r²SCAN predicts that Nb4VTe4 [P2/m] has a lowest optical vibration at Γ of 49 cm⁻¹ and a highest vibration at Γ, without the longitudinal shift of 274 cm⁻¹.